Calculations on NpAc2Cs2S6 [C2/m] with r2SCAN+rVV10 yield a b-axis electron effective mass of 5.2 m_0 and a m_e* at 3° from a of 7.3 m_0.

With r2SCAN, we obtain for ordered In0.5Ga0.5N [I-42d] an electron mass m* in the basal (ab) plane of 0.098 m_0 and an electron effective mass along c of 0.095 m_0.

With r2SCAN+rVV10, we obtain for C5H8N4O2 [Pca2_1] an electron effective mass along c of 6.3 m_0 and an electron effective mass along [100] of 16 m_0.

With r2SCAN, we obtain for Ca2CN2Cl2 [C2/m] an electron mass 7° off the [10−1] direction of 1.3 m_0, an electron mass 10° off the [101] direction of 1.4 m_0 and a b-axis electron effective mass of 2.1 m_0.